1. Ba2Ga2Al2Se7S in Cm: r²SCAN unit cell volume 809.0 Å³, number of formula units Z 2
2. KIrF6 in R-3m, #166: r²SCAN cell volume V (hexagonal axes) 360.4 Å³, number of atoms in the cell 24
3. GdSc22AlTe12S24 in Pm, #6: r2SCAN+rVV10 conventional cell volume (Z = 1) 1496 Å³
4. Fe2Co5AlB2 in P4/mbm: r²SCAN volume of the unit cell (20 atoms) 200.0 Å³
5. Fe2Co2Ni5 in C2/m, #12: MACE-MPA-0 (machine-learned potential) conventional cell volume (Z = 2) 200.7 Å³
6. La4IrPt in C2/c, #15: r²SCAN volume of the conventional unit cell (Z = 4) 768.2 Å³
7. MnPd5 in Cmmm: PET-OMat-S (machine-learned potential) unit cell volume (12 atoms) 181.8 Å³, volume per atom 15.15 Å³
8. SnGeSi in C2/m, #12: LDA volume of the conventional unit cell 290.9 Å³, number of atoms in the cell 12
9. YBi3S4Se2 in Pm, #6: r2SCAN+D3(BJ) unit-cell volume 270.0 Å³, number of atoms in the cell 10
10. γ-GaSe in R3m: r2SCAN+D4 unit cell volume (hexagonal axes) 295.9 Å³, number of atoms in the cell 12, volume per atom 24.66 Å³
11. Cs2MgCd2Te4 in C2/m: r2SCAN+rVV10 volume of the unit cell 648.9 Å³, number of atoms in the cell 18
12. HfSnS2 in R-3m: PET-MAD-S 1.6 (machine-learned potential) conventional cell volume (hexagonal axes, 12 atoms) 283.3 Å³